Computed values

crystal & symmetry & case & functional & calculated band gap [eV] \\
\hline
tetragonal ordered Ta0.5Nb0.5W3 & P4/mmm, #123 & under biaxial strain of +3% in the (001) plane, other dimensions fixed & DFT-LDA & 0.00 \\
orthorhombic BeSiB2N4 & Pmn21, #31 & - & HSE06 hybrid DFT & 6.12 \\